DFT results

We ran HSE06 + spin-orbit coupling on Ca2In2S5 (P-3m1) and found that its undoped electrical conductivity over relaxation time along the a axis at 900 K is 0.00027 ×10¹⁸ per Ω m s and its conductivity-to-relaxation-time ratio (undoped, c direction, 900 K) is 5.9e-05 ×10¹⁸ per Ω m s.
When Tl2MnTi2Se6 (C2/m) is calculated with r2SCAN+rVV10, the Nv at 300 K is 2.4e+19 cm^-3, the energy separation to the next valence band of the same spin is 0.07 eV and the energy distance to the opposite-spin VBM is 0.07 eV.
When BaAuLiGe2 (I-4m2) is calculated with TM, the theoretical bandgap energy is 0.00 eV.
When CuTiF6 (Fm-3m) is calculated with MS1, the net magnetic moment μ is 0.12 Bohr magnetons per atom.
We ran WC on CoNi2Cu (P4/mmm) (on the lattice of CoPt2Cu) and found that its theoretical bandgap energy is 0.00 eV.
We ran DFT (r2SCAN) on LaMg11 (I4_1/amd) and found that its absorption cross section per unit volume of a small sphere in water from 400 to 700 nm is 11 μm²/μm³ and its absorption cross section per unit volume of a small sphere in water from 700 to 1350 nm is 2.4 μm²/μm³.
As measured, undoped AlN (zincblende, F-43m) has a band gap of 5.34 eV. We ran hybrid DFT (HSE06) on a substitutional Ni impurity at the Al site (NiAl) in AlN (F-43m) (site fraction 1/27) (remark: doubtful) and found that its theoretical widest DOS gap near the Fermi level EF is 2.686 eV.
We ran DFT (r2SCAN) on Ti2CoRhBi2 (Pm) and found that its theoretical bandgap energy is 0.76 eV.
We ran HSE06 + spin-orbit coupling on electrons in beta-Ge3N4 (P63/m) and found that its peak relaxation-time-normalized power factor at 300 K is 2.1 ×10¹⁰ W/(m K² s), its peak relaxation-time-normalized power factor at 600 K is 5.9 ×10¹⁰ W/(m K² s) and its peak relaxation-time-normalized power factor at 900 K is 11 ×10¹⁰ W/(m K² s).
We ran DFT (r2SCAN) on Zr2CoNi (P21/m) (+1% biaxial strain in the (001) plane) and found that its DOS within ~0.2 eV of EF is 0.813 states/eV per atom, its E_strain is 1.504 meV per atom and its avg. in-plane stress (+ = tension) is 1.397 GPa.
We ran r2SCAN with HSE06 band edges on a substitutional Ti impurity at the Ta site (TiTa) in BaTaF7 (Pa-3) (under the most favorable growth conditions for the defect) (remark: further charges may be stable) and found that its formation energy with the Fermi level at midgap is 0.17 eV.
When W2MoCo3 (Pmm2) ((010) plane strained biaxially by -2.4%) is calculated with PET-OMat-S (machine-learned potential), the V/N is 13.1 A^3/atom.
We ran PET-OMat-S (machine-learned potential) on BaScMg2In2 (P-3m1) and found that its V/N is 29.4 A^3/atom.
Experiment gives PbHfO3 (Pbam) a bulk modulus of 142 GPa (orthorhombic perovskite). We ran DFT (r2SCAN) on orthorhombic PbHfO3 (Pbam) and found that its first-order pressure coefficient of the electronic gap is -36.7 meV/GPa, its theoretical volume deformation potential of the band gap aV is 4.86 eV, its theoretical dE_g^dir/d ln V is 4.86 eV and its bulk modulus is 133 GPa.
When Ba6Sc2W3O18 (R-3m) is calculated with DFT (r2SCAN), the average partial charge on barium by Bader partitioning is 1.61 e, the average partial charge on scandium by Bader partitioning is 2.09 e, the average partial charge on tungsten by Bader partitioning is 3.09 e and the average partial charge on oxygen by Bader partitioning is -1.28 e.
We ran r2SCAN+U on BaCuCoF6 (C2) and found that its V/N is 15.6 A^3/atom.
We ran DFT (r2SCAN) on La3Sc4Ga4 (Immm) and found that its logarithmic volume derivative of the magnetic moment is 1.78 and its bulk modulus is 56.8 GPa.
We ran DFT (r2SCAN) on La2(HPO3)3·2H2O (P-1) and found that its distance to the convex hull is 31 meV per atom, its E_coh per atom is 4.96 eV atom⁻¹ and its crystallographic density Dx is 3.45 g/cm³.
When K5BiO5 (C2/c) is calculated with DFT (r2SCAN), the VB1–VB2 splitting is 0.00 eV.
When RbBa7Sc4Nb4O24 (P-43m) is calculated with DFT (r2SCAN), the crystallographic density Dx is 5.88 g/cm³, the decomposition energy ΔEd (compound minus competing phases) is 23 meV per atom, the E_coh per atom is 6.42 eV atom⁻¹ and the electronic density of states at the Fermi level N(EF) is 0.37 per eV per atom.
We ran PBEsol+DMFT on Sc2TiO (P6_3/mmc) ((0001) plane strained biaxially by -1%) and found that its largest screened d-shell local moment in the paramagnetic phase is 0.203 μB, its largest instantaneous d-shell magnetic moment is 1.679 μB and its m*/m_band is 1.105.
We ran MACE-MPA-0 (machine-learned potential) on Ti4C2AsSe (P-6m2) (remark: without LO-TO splitting) and found that its highest optical phonon frequency at Γ is 499 cm⁻¹.
When cubic CoSi(110) grown on hexagonal BN(0001) is calculated with r2SCAN+rVV10, the closest atomic contact across the interface is 3.17 angstrom and the dipole potential step across the interface is 0.605 eV.
We ran isotropic Eliashberg theory in r2SCAN on TbYSe2 (R-3m) and found that its isotropic Eliashberg Tc is 5.3 K.
We ran DFT (r2SCAN) on a neutral Pt vacancy (VPt) (site 1 of 3) in Pt5Ag3 (Cm) (32-atom simulation cell) and found that its mean outward relaxation of the nearest neighbours around the defect is -0.045 angstrom and its maximum host-atom displacement is 0.379 angstrom.
When Bi6Cr2O15 (Ccc2) is calculated with DFT (r2SCAN) (remark: without LO-TO splitting), the highest optical phonon frequency at Γ is 968 cm⁻¹.
We ran DFT (r2SCAN) on a (110)-oriented CaSiN2 surface (I-42d) (9.2 Å thick layer) and found that its surface energy is 1.61 J/m^2.
We ran r2SCAN + spin-orbit coupling on hole carriers in moganite (SiO2) (C2/c) (remark: The holes are so heavy that they may hop rather than move in bands, which the calculation assumes) and found that its Seebeck coefficient at 600 K and a carrier concentration of 1e+18 cm⁻³ is 850 uV/K, its Seebeck coefficient at 600 K and a carrier concentration of 1e+19 cm⁻³ is 652 uV/K, its Seebeck coefficient at 600 K and a carrier concentration of 1e+20 cm⁻³ is 454 uV/K and its Seebeck coefficient at 600 K and a carrier concentration of 1e+21 cm⁻³ is 258 uV/K.
We ran DFT (PBEsol) on ordered W0.5Mo0.5C (P-6) and found that its basal-plane ρe-ph at 300 K is 19.74 μΩ·cm, its c-axis electron-phonon resistivity at 300 K is 28.05 μΩ·cm, its electron-phonon mass enhancement parameter λ is 0.264 and its electron mean free path λ (300 K) is 10.30 nm.
We ran r2SCAN + spin-orbit coupling on double perovskite La2ZnPtO6 and found that its SOC-induced valence-band spin splitting is 0.00 meV, its α (VB spin splitting) is 0.00 eV Å, its CB spin splitting is 0.00 meV and its spin-splitting coefficient αCB is 0.00 eV Å.
When the (20-1) surface of Al4GeO8 (C2/m) (ending in O over Al, from the bulk band edges) is calculated with hybrid DFT (HSE06), the surface ionization potential is 10.25 eV.
When Y5Mg (P4/mmm) is calculated with DFT (r2SCAN), the absorption cross section per unit volume of a small sphere in water from 400 to 700 nm is 21 μm²/μm³ and the absorption cross section per unit volume of a small sphere in water from 700 to 1350 nm is 6.4 μm²/μm³.